1. cubic BaMoO3: r2SCAN+DMFT at 600 K minimum of the magnetic-ion character at the VBM and at the CBM (DMFT, 0 if gapless or if the gap is set by a wide band) 0.00 %
2. niobium trisulfide (NbS3) in No. 63: r2SCAN+rVV10 (remark: elastically unstable) C44 23.0 GPa, C55 45.7 GPa, C66 -8.5 GPa
3. Ge3As2Se6 in R-3m, electrons: r2SCAN + spin-orbit coupling (remark: The undoped crystal's own electrons and holes change the coefficient by 10 μV/K or more up to 10¹⁹ per cm³ at 600 K and up to 10²⁰ at 900 K, and the second set's often at heavier doping and lower temperature too. Those values, of which some even have their sign reversed, hang on the gap, and on giving electrons and holes the same relaxation time. r2SCAN usually makes a gap too narrow. HSE06 gives these bands a gap of 0.54 eV) thermoelectric power (TEP) at 600 K with doping of 1e+18 per cubic centimetre -43 μV/K, thermoelectric power (TEP) at 600 K with doping of 1e+19 per cubic centimetre -290 μV/K, thermoelectric power (TEP) at 600 K with doping of 1e+20 per cubic centimetre -178 μV/K, thermoelectric power (TEP) at 600 K with doping of 1e+21 per cubic centimetre -89 μV/K
4. Ba3 Fe2 Mn1 O8 in No. 164: r2SCAN+U maximum spin moment within an atomic sphere 3.53 μ_B
5. Al3 Co1 Ni2 Y3 in No. 189: DFT-r2SCAN crystallographic density Dx 5.38 g/cm3, energy relative to competing phases 28 meV per atom, E_coh per atom 4.63 eV/atom, total DOS at the Fermi energy 0.78 per eV per atom
6. BaZnGe in P-6m2: DFT-r2SCAN 5d-projected local density of states at the Fermi level per eV per barium atom 0.37, 3d-projected local density of states at the Fermi level per eV per zinc atom 0.002, 4s-projected local density of states at the Fermi level per eV per germanium atom 0.007, 4p-projected local density of states at the Fermi level per eV per germanium atom 0.15
7. Sn5TeSe4 in C2/m, electrons: HSE06 + spin-orbit coupling thermoelectric power (TEP) at 600 K with doping of 1e+18 per cubic centimetre -36 μV/K, thermoelectric power (TEP) at 600 K with doping of 1e+19 per cubic centimetre -152 μV/K, thermoelectric power (TEP) at 600 K with doping of 1e+20 per cubic centimetre -152 μV/K, thermoelectric power (TEP) at 600 K with doping of 1e+21 per cubic centimetre -55 μV/K
8. B2 Ba1 Hf1 O6 in No. 167: DD-RSH-CAM with spin-orbit coupling theoretical band gap Eg 8.7 eV
9. Ca1 O6 Si1 Te1 in No. 149, temperature: 300 K: DFT-r2SCAN median mean free path (MFP) of heat-conducting phonons 47 nm, median group velocity of heat-carrying phonons 3.8 km/s, median relaxation time of heat-carrying phonons 11 ps
10. AgPt2Se3 in P-3m1: DFT-r2SCAN ΔE_hull 0.0 meV per atom, E_coh per atom 4.02 eV/atom, crystallographic density Dx 9.75 g/cm3, DFT+SOC formation energy -0.363 eV/atom
11. Ir4 Nb3 Ti1 in No. 123: DFT-r2SCAN real dielectric function ε1(633 nm) 16, ε2 at 633 nm 28
12. Cs1 Ga5 Sb6 in No. 34: r2SCAN+rVV10 formation energy from the elements -0.3 eV/atom
13. Ga1 K2 Lu1 O4 in No. 10: DFT-PBEsol Voigt–Reuss–Hill shear modulus 55.18 GPa, aggregate Young's modulus Y (VRH) 140.3 GPa, polycrystalline Poisson's ratio ν (Hill average) 0.272, polycrystalline longitudinal sound velocity 5.458 km/s, shear sound speed (polycrystalline) 3.055 km/s
14. Hf6C4P in Cmcm: DFT-r2SCAN Vzz at the P nucleus -3.53 ×10²¹ V/m², electric field gradient asymmetry η at the phosphorus nucleus 0.80
15. Al2Ge2O7 in C2/c, N on O's site, site 8f at 0.1 0.08 0.1: DFT-HSE06 (0/−1) defect level above the top of the valence band 2.74 eV, (0/−1) defect level below the bottom of the conduction band 2.88 eV
16. C1 Mg1 Zn1 in No. 93: DFT-HSE06 theoretical band gap Eg 1.3 eV